| Formula | Symmetry | Functional | Result |
|---|---|---|---|
| monoclinic tin platinum telluride SnPtTe₄ | P2/m | LDA | volume of the conventional unit cell (6 atoms) 159.9 Å³ |
| orthorhombic barium indium aluminum oxide Ba₂InAlO₅ | Imma | rMS-RPBEl | volume of the conventional unit cell 568.6 Å³; number of atoms in the cell 36; volume per atom 15.79 Å³ |
| rhombohedral strontium lead telluride SrPbTe₂ | R3̄m | PBE | volume of the conventional unit cell (hexagonal axes, Z = 3) 443.4 Å³; volume per atom 36.95 Å³ |
| cubic erbium rhodium germanide Er₄Rh₇Ge₆ | Im3̄m | r2SCAN | volume of the conventional unit cell 571.2 Å³; number of formula units Z 2 |
| Ba3Zn3As2TeO14 | P321 | PBE+D3 | volume of the conventional unit cell (23 atoms) 363.1 Å³; volume per atom 15.79 Å³ |
| RbKLiP | P63mc | HSE06 | volume of the conventional unit cell 250.5 Å³; number of formula units Z 2; volume per atom 31.32 Å³ |
| orthorhombic Mg-Rh-Ga compound Mg₆Rh₅Ga | Immm | r2SCAN | volume of the conventional unit cell 361.2 Å³; number of atoms in the cell 24 |
| monoclinic Ag₂HgOSe₂SiTe | Cm | r2SCAN | volume of the conventional unit cell (Z = 2) 388.7 Å³; volume per atom 24.29 Å³ |
| cubic Pt-Ru-Al compound PtRuAl₂ | Fm3̄m | PET-OMat-S (machine-learned potential) | volume of the conventional unit cell 221.8 Å³; number of atoms in the cell 16; volume per atom 13.86 Å³ |
| tetragonal zinc indium tin nitride ZnIn₂SnN₄ | I4̄ | PBEsol+D3(BJ) | volume of the conventional unit cell 231.1 Å³; number of formula units Z 2 |
| iridarsenite (As₂Ir) | - | r2SCAN+D4 | volume of the conventional unit cell 209.5 Å³; number of atoms in the cell 12; volume per atom 17.46 Å³ |
| tetragonal molybdenum manganese platinum nitride MoMn₂PtN | P4/mmm | r2SCAN | volume of the conventional unit cell (Z = 1) 64.55 Å³ |
| ZrSe3 | P21/m | r2SCANh | volume of the conventional unit cell 200.1 Å³; number of formula units Z 2 |
| tetragonal AsO₄Tl | I4̄ | HSE06 | volume of the conventional unit cell (Z = 2) 235.6 Å³ |
| Sr2Al2O5 | Immm | HSE06 | volume of the conventional unit cell 358.0 Å³; number of atoms in the cell 18 |
| Mn2GeCl6 | P-31m | rev-vdW-DF2 | volume of the conventional unit cell (Z = 1) 210.6 Å³; volume per atom 23.40 Å³ |
| trigonal manganese niobium chloride MnNbCl₆ | P3̄1c | r2SCAN | volume of the conventional unit cell 428.0 Å³; number of atoms in the cell 16; volume per atom 26.75 Å³ |
| rhombohedral magnesium nickel oxide MgNi₃O₆ | R3 | r2SCAN+U | volume of the conventional unit cell (hexagonal axes, 30 atoms) 275.1 Å³ |
| cubic strontium titanium lead oxide Sr₂TiPbO₆ | Fm3̄m | rSCAN | volume of the conventional unit cell 537.1 Å³; number of formula units Z 4; volume per atom 13.43 Å³ |
| TeAsI | P21/m | rev-vdW-DF2 | volume of the conventional unit cell 196.0 Å³; number of formula units Z 2; volume per atom 32.67 Å³ |
| tetragonal Sc-Zr-Zn-Cd compound ScZrZnCd | I4/mmm | PBEsol | volume of the conventional unit cell 311.7 Å³; number of atoms in the cell 16; volume per atom 19.48 Å³ |
| ScTa3V2Fe12 | I-4m2 | r2SCAN | volume of the conventional unit cell (Z = 2) 476.6 Å³ |
| orthorhombic Sc-Rh-Zn compound Sc₆Rh₂Zn | Immm | r2SCAN | volume of the conventional unit cell (Z = 4) 734.4 Å³; volume per atom 20.40 Å³ |
| hexagonal Mg-Zr-Bi compound Mg₁₄ZrBi | P6̄m2 | r2SCAN | volume of the conventional unit cell (Z = 1) 366.2 Å³ |